First-principles data

Task: estimate the r2SCAN+rVV10 with HSE06 band edges result for antisite cadmium on the tellurium sublattice in ordered Mg₀.₂₅Cd₀.₇₅Te [Amm2] (4d position, fractional coordinates 0, 0.25, 0.88, optimal growth conditions for forming this defect) (remark: further charges may be stable).
Answer: defect formation energy of the +2 charge state for EF at the valence band edge 0.43 eV, defect formation energy of the +1 charge state for EF at the valence band edge 1.45 eV, defect formation energy of the 0 charge state for EF at the valence band edge 2.38 eV, defect formation energy of the -1 charge state for EF at the valence band edge 4.15 eV and defect formation energy of the -2 charge state for EF at the valence band edge 6.40 eV

Task: estimate the r2SCAN with HSE06 band edges result for a nitrogen dopant on an oxygen site in strontium tungstate [P4/nbm] (at the chemical potential limit most favorable to the defect) (remark: further charges may be stable).
Answer: defect formation energy of the +3 charge state for EF at the valence band edge -1.93 eV, defect formation energy of the +2 charge state for EF at the valence band edge -1.01 eV, defect formation energy of the 0 charge state for EF at the valence band edge 2.24 eV and defect formation energy of the -1 charge state for EF at the valence band edge 4.91 eV

Q: What does r2SCAN with HSE06 band edges give for an oxygen self-interstitial in In₆PtGe₂O₉ [Fm3̄m] (at the chemical potential limit most favorable to the defect)?
A: The defect formation energy of the +1 charge state for EF at the valence band edge is 1.81 eV, the defect formation energy of the 0 charge state for EF at the valence band edge is 2.66 eV and the defect formation energy of the -1 charge state for EF at the valence band edge is 4.25 eV.

Q: What does r2SCAN with HSE06 band edges give for a carbon self-interstitial in antifluorite dimagnesium carbide (at the chemical potential limit most favorable to the defect) (remark: further charges may be stable)?
A: The defect formation energy of the +2 charge state for EF at the valence band edge is 0.41 eV.

Task: estimate the r2SCAN with HSE06 band edges result for a lanthanum dopant on a strontium site in strontium metavanadate [C2/m] (at the chemical potential limit most favorable to the defect) (remark: The perfect crystal gains by a distortion that a defect or a carrier set off in another calculation, so it is probably unstable at 0 K, and these numbers are for the undistorted form).
Answer: defect formation energy of the +1 charge state for EF at the valence band edge -2.13 eV and defect formation energy of the 0 charge state for EF at the valence band edge 0.83 eV

Q: What does r2SCAN with HSE06 band edges give for a nitrogen dopant on an oxygen site in Ba₂CaB₂O₆ [C2/m] (Wyckoff position 8j (0.02, 0.28, 0.27), chemical potential limit giving the lowest defect formation energy)?
A: The defect formation energy of the +1 charge state for EF at the valence band edge is 0.93 eV, the defect formation energy of the 0 charge state for EF at the valence band edge is 1.85 eV and the defect formation energy of the -1 charge state for EF at the valence band edge is 4.70 eV.

Q: What does r2SCAN with HSE06 band edges give for hydrogen at an interstitial site in Sc₂SrF₈ [C2/m] (at the chemical potential limit most favorable to the defect) (remark: further charges may be stable)?
A: The defect formation energy of the +1 charge state for EF at the valence band edge is -3.68 eV and the defect formation energy of the -1 charge state for EF at the valence band edge is 9.07 eV.

Q: What does r2SCAN with HSE06 band edges give for Er on Ge's site in Er2Ge2O7 [P41212] (in the growth that favours it most) (remark: further charges may be stable)?
A: The defect formation energy of the 0 charge state for EF at the valence band edge is 2.60 eV and the defect formation energy of the -1 charge state for EF at the valence band edge is 4.76 eV.

Q: What does r2SCAN+rVV10 with HSE06 band edges give for Cd on As's site in CaAl2Si2-type BaCd2As2 [P-3m1] (in the growth that favours it most) (remark: further charges may be stable)?
A: The defect formation energy of the +3 charge state for EF at the valence band edge is 1.38 eV, the defect formation energy of the +2 charge state for EF at the valence band edge is 1.40 eV, the defect formation energy of the +1 charge state for EF at the valence band edge is 1.65 eV and the defect formation energy of the 0 charge state for EF at the valence band edge is 2.14 eV.

Task: estimate the r2SCAN with HSE06 band edges result for an aluminum dopant on a germanium site in GeAs₂O₄ [P2₁/c] (at the chemical potential limit most favorable to the defect).
Answer: defect formation energy of the 0 charge state for EF at the valence band edge 1.83 eV and defect formation energy of the -1 charge state for EF at the valence band edge 5.93 eV

Q: What does r2SCAN with HSE06 band edges give for Se vacancy in Y2Hf2O5Se2 [I4/mmm] (in the growth that favours it most) (remark: further charges may be stable)?
A: The defect formation energy of the +2 charge state for EF at the valence band edge is -1.87 eV, the defect formation energy of the +1 charge state for EF at the valence band edge is -0.40 eV and the defect formation energy of the 0 charge state for EF at the valence band edge is 1.71 eV.

Q: What does r2SCAN+rVV10 with HSE06 band edges give for a lanthanum dopant on a barium site in BiMgBaF [P4/nmm] (at the chemical potential limit most favorable to the defect) (remark: further charges may be stable)?
A: The defect formation energy of the +1 charge state for EF at the valence band edge is -0.61 eV.

Q: What does r2SCAN+rVV10 with HSE06 band edges give for Ge vacancy in Rb2GeS3 [C2/m] (in the growth that favours it most)?
A: The defect formation energy of the +2 charge state for EF at the valence band edge is -0.59 eV, the defect formation energy of the +1 charge state for EF at the valence band edge is -0.16 eV, the defect formation energy of the 0 charge state for EF at the valence band edge is 0.67 eV, the defect formation energy of the -1 charge state for EF at the valence band edge is 3.57 eV, the defect formation energy of the -2 charge state for EF at the valence band edge is 6.15 eV and the defect formation energy of the -3 charge state for EF at the valence band edge is 10.51 eV.

Q: What does r2SCAN with HSE06 band edges give for an oxygen self-interstitial in magnesium orthosilicate [Cmc2₁] (at the chemical potential limit most favorable to the defect)?
A: The defect formation energy of the +2 charge state for EF at the valence band edge is 2.06 eV, the defect formation energy of the +1 charge state for EF at the valence band edge is 3.55 eV, the defect formation energy of the 0 charge state for EF at the valence band edge is 4.42 eV, the defect formation energy of the -1 charge state for EF at the valence band edge is 6.85 eV and the defect formation energy of the -2 charge state for EF at the valence band edge is 10.72 eV.

Q: What does r2SCAN with HSE06 band edges give for a nickel dopant on a bismuth site in Bi₂Ba₂O₅ [P2₁/c] (at the chemical potential limit most favorable to the defect)?
A: The defect formation energy of the -3 charge state for EF at the valence band edge is 8.29 eV.

Task: estimate the r2SCAN+rVV10 with HSE06 band edges result for an arsenic dopant on a germanium site in ordered GeSe₀.₂₅S₀.₇₅ [P1̄] (Wyckoff 2i, x = 0.11, y = 0.25, z = 0.12, growth conditions giving the defect its lowest formation energy).
Answer: defect formation energy of the +1 charge state for EF at the valence band edge 0.31 eV, defect formation energy of the 0 charge state for EF at the valence band edge 1.42 eV and defect formation energy of the -1 charge state for EF at the valence band edge 2.24 eV

Task: estimate the r2SCAN with HSE06 band edges result for hydrogen at an interstitial site in Li₈N₂Te [I4₁md] (at the chemical potential limit most favorable to the defect) (remark: further charges may be stable).
Answer: defect formation energy of the +1 charge state for EF at the valence band edge -1.14 eV and defect formation energy of the -1 charge state for EF at the valence band edge 3.59 eV

Q: What does r2SCAN with HSE06 band edges give for antisite arsenic on the aluminum sublattice in chalcopyrite Ga₀.₅Al₀.₅As (at the chemical potential limit most favorable to the defect) (remark: further charges may be stable)?
A: The defect formation energy of the +2 charge state for EF at the valence band edge is 0.07 eV, the defect formation energy of the +1 charge state for EF at the valence band edge is 0.54 eV, the defect formation energy of the 0 charge state for EF at the valence band edge is 1.46 eV, the defect formation energy of the -1 charge state for EF at the valence band edge is 3.48 eV and the defect formation energy of the -2 charge state for EF at the valence band edge is 5.49 eV.

Q: What does r2SCAN+rVV10 with HSE06 band edges give for antisite sulfur on the arsenic sublattice in As₂Se₂S [C2/m] (Wyckoff 4i, x = 0.11, y = 0, z = 0.42, growth conditions giving the defect its lowest formation energy) (remark: further charges may be stable)?
A: The defect formation energy of the +1 charge state for EF at the valence band edge is 0.72 eV, the defect formation energy of the 0 charge state for EF at the valence band edge is 1.04 eV, the defect formation energy of the -1 charge state for EF at the valence band edge is 1.17 eV, the defect formation energy of the -2 charge state for EF at the valence band edge is 2.19 eV and the defect formation energy of the -3 charge state for EF at the valence band edge is 2.62 eV.

Q: What does r2SCAN with HSE06 band edges give for a nitrogen dopant on an oxygen site in PbNaB₅O₉ [P2₁/c] (Wyck. 4e, frac. coords 0.43 0.63 0.73, defect's lowest-energy growth limit)?
A: The defect formation energy of the +3 charge state for EF at the valence band edge is 0.87 eV, the defect formation energy of the +2 charge state for EF at the valence band edge is 1.19 eV, the defect formation energy of the +1 charge state for EF at the valence band edge is 2.01 eV, the defect formation energy of the 0 charge state for EF at the valence band edge is 2.92 eV and the defect formation energy of the -1 charge state for EF at the valence band edge is 4.56 eV.

Q: What does r2SCAN with HSE06 band edges give for Sb on Ge's site in Cu2ZnGeSe2S2 [Pmn21] (in the growth that favours it most)?
A: The defect formation energy of the +1 charge state for EF at the valence band edge is 0.81 eV, the defect formation energy of the 0 charge state for EF at the valence band edge is 1.42 eV and the defect formation energy of the -1 charge state for EF at the valence band edge is 2.50 eV.

Q: What does r2SCAN with HSE06 band edges give for a zirconium dopant on an erbium site in MoErO₄Cl [C2/m] (at the chemical potential limit most favorable to the defect) (remark: further charges may be stable)?
A: The defect formation energy of the +1 charge state for EF at the valence band edge is -1.62 eV and the defect formation energy of the 0 charge state for EF at the valence band edge is 0.71 eV.

Q: What does r2SCAN with HSE06 band edges give for an oxygen vacancy in bismuth tetratitanate [C2/c] (8f site at (0.18, 0.26, 0.72), most favorable growth conditions for the defect) (remark: further charges may be stable)?
A: The defect formation energy of the +2 charge state for EF at the valence band edge is -3.85 eV, the defect formation energy of the +1 charge state for EF at the valence band edge is -0.81 eV and the defect formation energy of the 0 charge state for EF at the valence band edge is 1.51 eV.

Q: What does r2SCAN with HSE06 band edges give for a sulfur dopant on an oxygen site in cerussite (lead carbonate) [Pnma] (Wyckoff 4c, x = 0.1, y = 0.25, z = 0.59, in the chemical potential limit that most favors the defect) (remark: further charges may be stable)?
A: The defect formation energy of the +1 charge state for EF at the valence band edge is -0.38 eV and the defect formation energy of the 0 charge state for EF at the valence band edge is 0.82 eV.

Task: estimate the r2SCAN with HSE06 band edges result for a chlorine dopant on an oxygen site in dicalcium aluminate [Ima2] (Wyckoff 8c, x = 0.14, y = 0.06, z = 0.48, in the chemical potential limit that most favors the defect).
Answer: defect formation energy of the +1 charge state for EF at the valence band edge -0.31 eV

Task: estimate the r2SCAN with HSE06 band edges result for N on S's site in KHfS2F [P21/m] (site 2e at 0.68 0.25 0.97, in the growth that favours it most) (remark: further charges may be stable).
Answer: defect formation energy of the 0 charge state for EF at the valence band edge 2.16 eV and defect formation energy of the -1 charge state for EF at the valence band edge 2.75 eV

Q: What does r2SCAN+rVV10 with HSE06 band edges give for a hydrogen vacancy in pentacene [P2₁] (2a site (0.28, 0.11, 0.93), in equilibrium with the host's decomposition products)?
A: The defect formation energy of the 0 charge state for EF at the valence band edge is 2.29 eV and the defect formation energy of the -1 charge state for EF at the valence band edge is 4.77 eV.

Task: estimate the r2SCAN with HSE06 band edges result for a sulfur dopant on an oxygen site in Cd₂P₆O₁₇ [P2₁/c] (Wyck. 4e, frac. coords 0.45 0.64 0.58, defect's lowest-energy growth limit) (remark: By its imaginary polar vibration the perfect crystal would distort at 0 K, and these numbers are for the undistorted form).
Answer: defect formation energy of the +2 charge state for EF at the valence band edge -2.32 eV, defect formation energy of the +1 charge state for EF at the valence band edge -1.09 eV and defect formation energy of the 0 charge state for EF at the valence band edge 0.21 eV

Q: What does r2SCAN with HSE06 band edges give for a nitrogen dopant on an oxygen site in perovskite GaYO₃ (Wyckoff 8d, x = 0.2, y = 0.55, z = 0.7, optimal growth conditions for forming this defect)?
A: The defect formation energy of the +3 charge state for EF at the valence band edge is -1.72 eV, the defect formation energy of the 0 charge state for EF at the valence band edge is 2.77 eV and the defect formation energy of the -1 charge state for EF at the valence band edge is 5.16 eV.

Task: estimate the r2SCAN with HSE06 band edges result for a tin dopant on a bismuth site in Ta₂Bi₄O₁₁ [P1̄] (Wyckoff 2i, x = 0.07, y = 0.05, z = 0.32, growth conditions giving the defect its lowest formation energy).
Answer: defect formation energy of the 0 charge state for EF at the valence band edge 1.98 eV and defect formation energy of the -1 charge state for EF at the valence band edge 3.35 eV

Q: What does r2SCAN with HSE06 band edges give for interstitial O in Li3BO3 [P21/c] (in the growth that favours it most) (remark: further charges may be stable)?
A: The defect formation energy of the +1 charge state for EF at the valence band edge is 1.98 eV, the defect formation energy of the 0 charge state for EF at the valence band edge is 2.64 eV, the defect formation energy of the -1 charge state for EF at the valence band edge is 5.89 eV and the defect formation energy of the -2 charge state for EF at the valence band edge is 8.98 eV.

Q: What does r2SCAN with HSE06 band edges give for a gallium vacancy in Ga₂InN₃ [Cmc2₁] (Δμ from equilibrium with the host's decomposition products) (remark: further charges may be stable)?
A: The defect formation energy of the +3 charge state for EF at the valence band edge is 3.48 eV, the defect formation energy of the +2 charge state for EF at the valence band edge is 4.13 eV, the defect formation energy of the +1 charge state for EF at the valence band edge is 5.18 eV, the defect formation energy of the 0 charge state for EF at the valence band edge is 6.39 eV, the defect formation energy of the -1 charge state for EF at the valence band edge is 7.78 eV and the defect formation energy of the -2 charge state for EF at the valence band edge is 9.57 eV.